DFT results

MgMnSi (P4/nmm, no. 129); GGA-PBEsol; volume of the conventional unit cell: 90.63 Å³; number of formula units Z: 2
ordered Cd0.5Zn0.5O (P-4m2, no. 115); GGA-PBEsol; volume of the conventional unit cell: 55.04 Å³; number of atoms in the cell: 4
Ca2Zn3Al (Cm); GGA-PBEsol; volume of the conventional unit cell: 246.9 Å³; number of atoms in the cell: 12
Ti3NbC3N (Pm-3m, no. 221); r²SCAN; volume of the conventional unit cell (Z = 1): 82.32 Å³
Lu2Pd4ZnIn (P4/mmm, no. 123); GGA-PBE; volume of the conventional unit cell: 146.4 Å³; number of atoms in the cell: 8
SrBeSiO4 (P4_122, no. 91); r²SCAN; volume of the conventional unit cell (28 atoms): 322.3 Å³; volume per atom: 11.51 Å³
Sc3Ir2Tl (P4/mmm, no. 123); r2SCAN+SOC; volume of the conventional unit cell: 112.9 Å³; number of atoms in the cell: 6
RbCu4Se3 (P4/mmm, no. 123); r2SCAN+rVV10; volume of the conventional unit cell: 157.3 Å³; number of atoms in the cell: 8
Ag2Au (I4/mmm, no. 139); r²SCAN; volume of the conventional unit cell: 104.0 Å³; number of formula units Z: 2
TiSe (Pnma, no. 62); PET-MAD-S 1.6 (machine-learned potential); volume of the conventional unit cell (8 atoms): 140.1 Å³
VSn2 (Fddd, no. 70); r²SCAN; volume of the conventional unit cell (48 atoms): 965.8 Å³
Ta2V3CN4 (I4/mmm, no. 139); PET-MAD-S 1.6 (machine-learned potential); volume of the conventional unit cell: 192.3 Å³; number of formula units Z: 2